Simulation summary

Formula & Space group & Functional & Calculated direct band gap with SOC [eV] & experiment \\
\hline
CuRb$_{2}$S$_{4}$Ta & Fddd & r²SCAN+rVV10 & 2.73 & - \\
Bi$_{17}$O$_{43}$P$_{5}$Pb$_{5}$ & Cm & r²SCAN & 2.78 & - \\
I$_{4}$NbOTl & C2 & r²SCAN+rVV10 & 0.69 & - \\
CdO$_{6}$PtSr$_{3}$ & R$\bar{3}$c & r²SCAN & 2.65 & - \\
GePb$_{2}$S$_{4}$ & P2$_{1}$/c & r²SCAN+rVV10 & 2.05 & band gap 2.29 eV (α, monoclinic) \\
CuF$_{6}$Ta & R$\bar{3}$ & r²SCAN & 1.26 & - \\
RaSr(O2)2 & C2/m & r²SCAN & 3.40 & - \\
Sn2SiS4 & P21/c & r²SCAN+rVV10 & 2.11 & band gap 2.0 eV (monoclinic) \\
BrI$_{2}$In & P$\bar{1}$ & r²SCAN+rVV10 & 2.07 & - \\
Na$_{4}$O$_{8}$Pt$_{3}$ & R$\bar{3}$m & r²SCAN & 1.46 & - \\
BaSrTa2O7 & Immm & r²SCAN & 3.17 & - \\